Simulation summary

At the r²SCAN+rVV10 level, UK2Sb2S6 in C2/m shows an atomic volume of 28.1 Å³/atom. At the r²SCANh level, BaLaYHfO6 in P21 shows an atomic volume of 14.9 Å³/atom. According to r2SCAN meta-GGA, Ag2CaGe in P4/nmm has an atomic volume of 22.6 Å³/atom. According to TM, NbZrAs in I4/mmm has an atomic volume of 18.1 Å³/atom. At the r2SCAN meta-GGA level, CrRh6Ga in P4/mmm shows an atomic volume of 13.6 Å³/atom. According to r2SCAN meta-GGA, AuPd7Mn4 in P-1 has an atomic volume of 15.1 Å³/atom. According to r2SCAN meta-GGA, ZnTiHf in P4/mmm has an atomic volume of 17.8 Å³/atom. At the r²SCAN+rVV10 level, Be2SiSe4 in I-4 shows an atomic volume of 19.8 Å³/atom. According to r²SCAN+rVV10, HgGd2 in I4/mmm has an atomic volume of 28.0 Å³/atom. According to r2SCAN meta-GGA, PdCaBa2O6 in Fm-3m has an atomic volume of 14.6 Å³/atom. According to SevenNet-l3i5 (machine-learned potential), ordered ScSi0.25Ge0.75 in Cm has an atomic volume of 19.1 Å³/atom. At the r²SCAN+D3(BJ) level, AlSr in R-3m shows an atomic volume of 36.4 Å³/atom. At the DFT (PBEsol) level, Cs5H3F2 in C2/m shows an atomic volume of 28.5 Å³/atom. At the r2SCAN meta-GGA level, AuPt4Sr2As3 in P-4m2 shows an atomic volume of 20.4 Å³/atom. At the DFT (PBE) level, AuHf in P4/nmm shows an atomic volume of 19.7 Å³/atom. At the HSE12s level, HfZrTi2Nb2N6 in Amm2 shows an atomic volume of 10.6 Å³/atom.